Calculated properties

When orthorhombic BaH2 is calculated with GGA-PBE, the unit cell volume (Z = 4) is 222.5 Å³.

When monoclinic Zr2Nb3C2N3 [#8] is calculated with GGA-PBEsol, the unit cell volume is 226.1 Å³ and the number of formula units Z is 2.

When green phase BaDy2CuO5 is calculated with r²SCAN+U, the conventional cell volume (36 atoms) is 491.0 Å³.

We ran HSE on chalcopyrite CdSiP2 and found that its unit cell volume is 339.3 Å³, its number of formula units Z is 4 and its volume per atom is 21.21 Å³.

We ran r²SCAN+rVV10 on monoclinic NaHf3Te6 [#12] and found that its cell volume V is 625.0 Å³ and its number of atoms in the cell is 20.

We ran GGA-PBEsol on orthorhombic WCo5Pd2 [#69] and found that its unit cell volume is 383.6 Å³ and its number of formula units Z is 4.

When orthorhombic La2Pt3Cd3 [#38] is calculated with MACE-MPA-0 (machine-learned potential), the unit cell volume is 378.2 Å³, the number of atoms in the cell is 16 and the volume per atom is 23.64 Å³.

We ran r²SCAN on rhombohedral YBO3 [#167] and found that its conventional cell volume (hexagonal axes, Z = 6) is 356.4 Å³.